Computed values

We ran DFT-r2SCAN on Be migration by the interstitial mechanism in AlAs (F-43m) (zinc-blende, charge +2) and found that its energy barrier for three-dimensional migration is 0.98 eV. We ran DFT-r2SCAN on the Ba(3d) photoemission peak of BaTeS₃ (Pnma) (reference: barium, in space group 229) and found that its EB referred to the valence-band maximum (VBM) is 779.68 eV, its core-level shift is -0.82 eV, its initial-state contribution to the binding energy shift is -2.31 eV and its relaxation contribution to the binding energy shift is 1.50 eV. We ran Stillinger-Weber (force field) on Cd₃ZnTe₄ (P3m1) and found that its lowest optical-branch frequency at the BZ center (negative for an imaginary mode) is 34.41 1/cm. We ran r2SCAN+rVV10 on thorium tritelluride (ThTe₃) (P2₁/m) (absolute temperature 600 K) and found that its median phonon mean free path for heat conduction is 13 nm, its median phonon group velocity (heat-carrying modes) is 1.3 km/s and its median phonon lifetime (heat-carrying modes) is 9.0 ps. We ran r2SCANh on Er₂Be₂SiO₇ (P4̄2₁m) and found that its optical dielectric constant is 3.29, its lowest Γ-point optical vibrational wavenumber is 87 1/cm and its wavenumber of the highest vibrational mode at the Brillouin zone center with TO–LO splitting is 1125 1/cm. We ran r2SCAN+SOC on C₁₁H₉CuIN₃O (P1̄) (remark: The undoped crystal's own electrons and holes change the coefficient by 10 μV/K or more up to 10¹⁹ per cm³ at 900 K, and the second set's often at heavier doping and lower temperature too. Those values, of which some even have their sign reversed, hang on the gap, and on giving electrons and holes the same relaxation time. r2SCAN usually makes a gap too narrow. HSE06 gives these bands a gap of 2.62 eV; The holes are so heavy that they may hop rather than move in bands, which the calculation assumes) and found that its S_undoped(900 K) is -785 uV/K. When AlGeTe₃ (P3̄1m) is calculated with DFT-HSE06, the calculated Eg^dir is 1.78 eV and the calculated band-gap energy (incl. SOC) is 1.39 eV. When Sc₄Bi₂AsTe (Cmmm) is calculated with PET-MAD-S 1.6 (machine-learned potential), the aggregate shear-wave velocity VS is 2.423 km/s and the θD from the mean sound velocity is 273.1 K. When CuAlTeS (I2₁2₁2₁) is calculated with r2SCAN+SOC (remark: The undoped crystal's own electrons and holes change the coefficient by 10 μV/K or more up to 10¹⁸ per cm³ at 900 K, and the second set's often at heavier doping and lower temperature too. Those values hang on the gap, and on giving electrons and holes the same relaxation time. r2SCAN usually makes a gap too narrow. HSE06 gives these bands a gap of 1.65 eV), the S_undoped(600 K) is -550 uV/K and the S_undoped(900 K) is -387 uV/K. We ran DFT-HSE06 on NiAl₂S₄ (Imma) and found that its calculated Eg^dir is 1.83 eV. When conduction electrons in gallium(II) sulfide (GaS) (P6̄m2) is calculated with r2SCAN+SOC, the highest power factor normalised by the relaxation time at 300 K is 23 ×10¹⁰ W/(m K² s), the highest power factor normalised by the relaxation time at 600 K is 48 ×10¹⁰ W/(m K² s) and the highest power factor normalised by the relaxation time at 900 K is 77 ×10¹⁰ W/(m K² s). We ran DFT (LDA) on vanadium(III) oxychloride (VOCl) (Pmmn) and found that its density of states within about 0.4 eV of the Fermi energy is 0.809 states/eV per atom, its degree of spin polarisation around EF is 99.94 % and its largest local spin magnetic moment μ_spin is 2.102 μ_B. As measured, it has an ordered moment of 1.48 μB (orthorhombic, for V, 4 K). We ran r2SCAN+rVV10 on BPN₃H₉ (P2₁/c) and found that its Pugh's ratio B/G is 1.86, its longitudinal elastic wave velocity (vl) is 3.95 km/s, its transverse sound velocity is 2.21 km/s, its mean acoustic wave velocity is 2.46 km/s, its TD is 355 K and its κL,min is 1.1 W/m-K. When PbBiO2I (I4mm) is calculated with DFT-r2SCAN, the average volume per atom is 22.7 Å³ per atom. We ran DFT-r2SCAN on TaCo₄Zn₃ (I4/mmm) and found that its NN Co–Zn separation is 2.49 Å and its NN Ta–Co separation is 2.54 Å. We ran r2SCAN+rVV10 on YNiTe₂ (P2/m) and found that its bulk resistivity times mean free path along the axis where the product is largest is 39.7 ×10⁻¹⁶ Ω m².